crystal; symmetry; system; measured; functional; remark; result
Fr5AgO2Se; P4/mmm; -; -; r2SCAN+rVV10; -; electron effective mass 0.45 electron masses
Cs2RbCdH5; I4/mcm; -; -; r²SCAN; -; "energy above hull 15 meV/atom; cohesive energy 1.90 eV/atom; density 3.61 g/cm³"
MoI3; C2/m; -; -; rVV10; -; volume 34.4 Å³ per atom
Li2Tl2STe3; No. 5; -0.5% biaxial strain in the (001) plane; -; HSE; -; "lattice constant a 13.79 Å; lattice constant b 6.357 Å; lattice constant c 6.263 Å; density 5.611 g/cm³; mean distance to the nearest neighbour 2.588 Å; shortest distance from Tl to its first shell of neighbours 2.589 Å"
Ir3Ge4; C2/m; -; -; r²SCAN; -; formation energy -0.29 eV per atom
FeZrTe; F-43m; -; -; r²SCAN; signs depend on the cell's orientation; piezoelectric stress coefficient (e14) 0.55 C/m²
La2Rh3PdSb4; P-4m2; -; -; r²SCAN; -; states at Fermi level with spin-orbit coupling 0.58 per eV per atom
MnTiVSe2S2; No. 8; -; -; r2SCAN and PBEsol+U; signs depend on the cell's orientation; "piezoelectric stress coefficient (e31) -0.03 C/m²; piezoelectric stress coefficient (e32) 0.11 C/m²; piezoelectric stress coefficient (e33) -0.31 C/m²; piezoelectric stress coefficient (e35) -0.15 C/m²"
Ti5Co4Ir; P4/mmm; -; -; r²SCAN; -; "electrons per atom (filled shells, Ti 3d) 2.9; band centre from the Fermi level (filled shells, Ti 3d) -2.48 eV; electrons per atom (filled shells, Co 3d) 7.8; band centre from the Fermi level (filled shells, Co 3d) -2.71 eV; electrons per atom (filled shells, Ir 5d) 8.0; band centre from the Fermi level (filled shells, Ir 5d) -4.02 eV"
CaLuO(BO3); Pnma; -; -; r²SCAN; -; "vibrational free energy (50 K) 83 meV/atom; vibrational free energy (100 K) 81 meV/atom; vibrational free energy (200 K) 73 meV/atom; vibrational free energy (298 K) 57 meV/atom; vibrational free energy (600 K) -23 meV/atom; vibrational free energy (1000 K) -182 meV/atom"
gamma-GaSe; R3m; +2% uniaxial strain along [1-100]; -; LDA; -; lowest optical phonon at the zone centre (negative if imaginary) 54.97 cm⁻¹
a-SiCN:H (23 at.% Si, 20 at.% C, 31 at.% N and 26 at.% H, ρ = 2.621 g/cm³); -; -; -; r2SCAN+rVV10; a learned potential made the glass; "Cahill-Pohl minimum thermal conductivity at 300 K 1.7 W/(m K); Cahill-Pohl minimum thermal conductivity at high temperature 2.8 W/(m K); longitudinal speed of sound 9.80 km/s; transverse speed of sound 5.55 km/s"
Fe5Zn2B2; No. 64; -; -; r²SCAN; -; "site moments (Zn) -0.06 μB; site moments (B) -0.13 μB"
diamond cubic Si; Fd-3m; Sb on Si's site next to Sb on Si's site; -; HSE; -; "net spin moment (charge +2) 0 μB; net spin moment (charge +1) 1 μB; net spin moment (charge 0) 0 μB"
ZrInBi; P4/nmm; -; -; r2SCAN+rVV10; -; states at the Fermi level 0.43 per eV per atom
Mg2ZrRh4Ga; No. 123; -; -; r²SCAN; -; "mean Bader basin volume (Mg) 5.0 Å³; mean Bader basin volume (Zr) 12.6 Å³; mean Bader basin volume (Rh) 21.1 Å³; mean Bader basin volume (Ga) 12.8 Å³"
β-gallium(III) oxide; -; gallium-site tin adjacent to oxygen-site chlorine (Sn_Ga–Cl_O); -; r²SCAN; at or just beyond a band edge in HSE06; transition level above valence band (+2/0) 3.32 eV
FeNi6As; No. 123; -; -; r²SCAN; -; "elastic constant (C11) 285 GPa; elastic constant (C12) 161 GPa; elastic constant (C13) 151 GPa; elastic constant (C33) 270 GPa; elastic constant (C44) 91.7 GPa; elastic constant (C66) 106 GPa"
Ag4PuF10; No. 87; -; -; r2SCAN+U; -; "nearest neighbours (Pu–F) 2.26 Å; nearest neighbours (Ag–F) 2.31 Å"
Li4Zn4As3P; No. 8; -; -; HSE; -; theoretical band gap 1.48 eV
FeCd2Ag; P4/mmm; +3% biaxial strain in the (001) plane; -; r²SCAN; doubtful: the differences between the cells may be largely numerical noise or rounding; lowest optical phonon at the zone centre (negative if imaginary) 81.62 cm⁻¹
Ca2Mg6In3; No. 189; -; -; r²SCAN; -; "width of hyperbolic range 0.00 eV; mean interband ε2 from 800 to 2500 nm 49"
baddeleyite-type TiO2; P21/c; at 300 K; TiO2 (phase not stated): thermal conductivity = 8.4 W/(m K) (ceramic, 300 K, 2% porosity); r²SCAN; -; "lattice thermal conductivity 9.3 W/(m K); isotopically pure lattice thermal conductivity 9.4 W/(m K); lattice thermal conductivity in 100 nm grains 7.6 W/(m K); lattice thermal diffusivity 3.0 mm²/s; isochoric heat capacity 3.07 MJ/(m³ K); heat capacity weighted anharmonic linewidth percent of frequency 1.8"
LaIr4B4; No. 86; XPS Ir 4f signal, reference: iridium, in space group 225; -; r²SCAN; -; "binding energy from the Fermi level 60.78 eV; binding energy shift -0.02 eV; initial state part of the shift -0.29 eV; screening part of the shift 0.27 eV"